formula  space group  method  result
SrMg2Pd3  #191  r2SCAN meta-GGA  unit cell volume (6 atoms) 119.6 Å³
Cs2TeAt6  #139  r2SCAN meta-GGA  unit cell volume (Z = 2) 898.6 Å³